Calculated properties

Ni(ClO₄)₂ (space group R3̄, rhombohedral), temperature: 300 K | r2SCAN+rVV10 | frequency below which heat is carried (90%) 174 cm-1
BS (space group P-3m1) | r2SCAN+rVV10 | exfoliation energy 16.7 meV/Å² | exfoliation energy 34 meV/atom | exfoliation energy from a better stacking 18.2 meV/Å² | layer ionisation energy 6.13 eV
La₄Zr₃O₁₂ (space group P1̄, triclinic), temperature: 600 K | DFT-r2SCAN | frequency below which heat is carried (50%) 56 cm-1 | frequency below which heat is carried (90%) 169 cm-1
CaTi₂S₄ (space group P1̄, triclinic) | DFT-HSE06 | theoretical least direct gap 1.11 eV
InNb3O9 (space group P21), (10-2) surface, ending in 2 O over 2 O and O, from the bulk band edges | DFT-HSE06 | surface electron affinity 4.44 eV
Ag4Mo5O17 (space group P-1) | DFT-r2SCAN | energy above hull 0.0 meV/atom | cohesive energy 5.06 eV/atom | density 5.45 g/cm³
Mg3Pt2Cu (space group Cmmm) | DFT-r2SCAN | interband ε2 (3 eV) 6.8 | interband ε2 (5 eV) 4.2
Ba3Cu2O5 (space group Immm) | DFT-r2SCAN | energy above hull 26 meV/atom | cohesive energy 4.84 eV/atom | density 6.33 g/cm³
HfN(101̄0) slab (space group P6₃/mmc, hexagonal) | DFT-r2SCAN | surface energy 2.23 J/m2
KInO (space group C2/m, monoclinic) | r2SCAN+rVV10 | shear modulus 17 GPa | Young's modulus 43 GPa
VNi₃Pd₂ (space group Cmmm, orthorhombic) | r2SCAN+SOC | orbital moments (spins along b, Pd) 0.002 μB | orbital moments (spins along c, Pd) 0.002 μB
Hf₈CN (space group Fm3̄m, cubic), in the Ti₈CN lattice | DFT-HSE06 | lowest optical phonon at the zone centre (negative if imaginary) 36.18 cm⁻¹
Nd2Rh2Al (space group Cmce), (010) surface | RPBE | adsorption energy of whole N2 in RPBE -0.70 eV
K₂CdZr(C₂O₄)₄·8H₂O (space group I4̄, tetragonal) | r2SCAN+rVV10 | theoretical least direct gap 3.43 eV
Li8Mn3Ge4O15 (space group Cm) | r2SCAN+U | volume 11.2 Å³/atom
Ba4PdAu (space group P4/mmm) | DFT-r2SCAN | wavelength (dip in reflectance) 470 nm | reflectance (dip in reflectance) 13 %
SrAg3Ni4O12 (space group Im-3) | DFT-r2SCAN | Curie temperature 477 K | mean field temperature 662 K | Curie Weiss temperature 662 K | magnon bandwidth 979 meV
RbH₂PO₄·H₂O (space group P2₁/c, monoclinic), n-type carriers | r2SCAN+SOC | highest power factor over relaxation time (600 K) 8.2 ×10¹⁰ W/(m K² s) | highest power factor over relaxation time (900 K) 15 ×10¹⁰ W/(m K² s)
NASICON-type CaZr₄(PO₄)₆, n-type carriers | HSE06+SOC (remark: The electrons are so heavy that they may hop rather than move in bands, which the calculation assumes) | highest power factor over relaxation time (300 K) 4.4 ×10¹⁰ W/(m K² s) | highest power factor over relaxation time (600 K) 4.1 ×10¹⁰ W/(m K² s) | highest power factor over relaxation time (900 K) 4.2 ×10¹⁰ W/(m K² s)
C₁₄H₂₆N₂O₁₀ (space group P1, triclinic) | r2SCAN+rVV10 | theoretical band gap 5.19 eV
Ba₃B₂S₆ (space group C2/c, monoclinic) | r2SCAN+rVV10 | rms displacement along one axis at 0 K (Ba) 0.041 Å | rms displacement along one axis at 0 K (B) 0.062 Å | rms displacement along one axis at 0 K (S) 0.057 Å
C18H14N4O2 (space group P-1) | r2SCAN+rVV10 | elastic constant (C11) 26.7 GPa | elastic constant (C12) 12.5 GPa | elastic constant (C13) 2.8 GPa | elastic constant (C22) 20.7 GPa | elastic constant (C23) 8.1 GPa | elastic constant (C33) 29.5 GPa
MoTiGaC (space group P3̄m1, trigonal), in the MoCrGaC lattice | r2SCAN+rVV10 | density of states within about 0.2 eV of the Fermi level 0.286 states/eV per atom
ZrCo₃B₂ (space group P6/mmm, hexagonal) | DFT-r2SCAN | highest mode slope 4.7 cm-1/GPa | highest mode Gruneisen parameter 1.88 | least Gruneisen parameter of modes from 50 cm-1 1.1 | bulk modulus 262 GPa